Calculated properties

Tl<sub>2</sub>Ti<sub>2</sub>O<sub>5</sub> (space group C2/m, monoclinic)
functional: r2SCAN meta-GGA
total spin moment: 0.00 μB per formula unit

chalcopyrite CuBS<sub>2</sub>
functional: HSE06 hybrid DFT
total spin moment per formula unit: 0.00 μB

NbVCl<sub>6</sub> (space group P2/m, monoclinic)
functional: r2SCAN+U+rVV10
net magnetic moment: 0.00 μB/formula unit

Fe<sub>2</sub>ZnAl (space group I-4m2, tetragonal)
functional: DFT (PBEsol)
remark: another spin order may be lower
net magnetic moment: 4.16 μB per formula unit

Fe<sub>3</sub>Co<sub>2</sub>Pt (space group P-3m1, trigonal)
functional: revTPSS
remark: another spin order may be lower
total spin moment per formula unit: 13.03 μB

Rb<sub>2</sub>Sr(TeO<sub>3</sub>)<sub>2</sub> (space group R-3, rhombohedral)
functional: DFT (PBEsol)
net magnetic moment: 0.00 μB/formula unit

CuCr<sub>2</sub>Se<sub>4</sub> (space group Fd-3m, cubic)
functional: r2SCAN+rVV10
magnetic moment: 5.24 μB/formula unit

Cd2CoFeO6 (space group R-3)
functional: r2SCAN+U
total magnetic moment per formula unit: 5.0 μB

KUWO6 (space group Imma)
functional: r2SCAN+U
total magnetic moment per formula unit: 0.00 μB

CsBaSb (space group P6<sub>3</sub>/mmc, hexagonal)
functional: r2SCAN meta-GGA
net moment per formula unit: 0.00 μB

SrErIr<sub>4</sub> (space group F-43m, cubic)
functional: HISS
remark: doubtful: the run may have ended in a false, metastable or unconverged electronic or spin state; another spin order may be lower
net magnetic moment: 3.58 μB per formula unit

calcium samarium oxyborate (Ca<sub>4</sub>SmO(BO<sub>3</sub>)<sub>3</sub>) (space group Cm, monoclinic)
functional: r2SCAN meta-GGA
remark: 4f moments left out
net moment: 0.00 μB/formula unit

KScRu<sub>2</sub>O<sub>6</sub> (space group Amm2, orthorhombic)
functional: r2SCAN meta-GGA
remark: another spin order may be lower
total magnetic moment: 3.99 μB/formula unit

rhombohedral CsGeCl3 (space group R3m)
functional: r2SCAN+rVV10
magnetic moment: 0.00 μB per formula unit

strontium tetraborate (SrB<sub>4</sub>O<sub>7</sub>) (space group C2, monoclinic)
functional: r2SCAN meta-GGA
net magnetic moment: 0.00 μB/formula unit

Mn<sub>2</sub>Fe<sub>3</sub>Ge (space group P6<sub>3</sub>/mmc, hexagonal)
functional: HSE06 hybrid DFT
net magnetic moment: 16.64 μB/formula unit

TiVGa (space group P4/nmm, tetragonal)
functional: r2SCAN meta-GGA
net moment per formula unit: 0.00 μB

LaBi<sub>7</sub>Zn<sub>16</sub>V<sub>8</sub>O<sub>48</sub> (space group P1, triclinic)
functional: r2SCAN meta-GGA
magnetic moment: 0.00 μB/formula unit

Mg3Co3(AsO4)4 (space group P-1)
functional: r2SCAN+U
total spin moment: 0.00 μB per formula unit

filled skutterudite CeFe4P12 (space group Im-3)
functional: B3LYP
net magnetic moment: 0.06 μB per formula unit

VTiMoS6 (space group P3m1)
functional: MS0
remark: another spin order may be lower
total magnetic moment per formula unit: 0.99 μB

ScNi<sub>5</sub> (space group Cmmm, orthorhombic)
functional: TASK
magnetic moment: 1.67 μB per formula unit

Zn<sub>2</sub>AsN<sub>3</sub> (space group Cmc2<sub>1</sub>, orthorhombic)
functional: r2SCAN+rVV10
total magnetic moment: 0.00 μB per formula unit

CsTlSe (space group F-43m)
functional: HSE06 hybrid DFT
magnetic moment: 0.00 μB per formula unit

Fr4TlIBr4 (space group Cm)
functional: r2SCAN+rVV10
magnetic moment per formula unit: 0.00 μB

Cd<sub>3</sub>MnS<sub>3</sub>Se (space group P4/mmm, tetragonal)
functional: LDA+SOC
remark: not the ground state
total magnetic moment per formula unit: 4.84 μB

yttrium monobromide (YBr) (space group P2<sub>1</sub>/m, monoclinic)
functional: r2SCAN+D4
total spin moment: 0.00 μB/formula unit

La<sub>2</sub>VO<sub>5</sub> (space group Pnma, orthorhombic)
functional: r2SCAN+U
remark: the magnetic order is undecided
magnetic moment: 0.00 μB/formula unit

YRh<sub>2</sub>Pb (space group Fm-3m, cubic)
functional: r2SCAN meta-GGA
magnetic moment per formula unit: 0.83 μB

BaLaIr<sub>4</sub>Sn<sub>4</sub> (space group P4mm, tetragonal)
functional: DFT (PBE)
total magnetic moment: 0.00 μB per formula unit

K<sub>4</sub>GeV<sub>7</sub>O<sub>20</sub> (space group Pc, monoclinic)
functional: r2SCAN+U
remark: the magnetic order is undecided
magnetic moment: 2.00 μB/formula unit

InGaHf<sub>3</sub>N<sub>3</sub>SeBr (space group P-3, trigonal)
functional: r2SCAN+rVV10
total spin moment: 0.00 μB per formula unit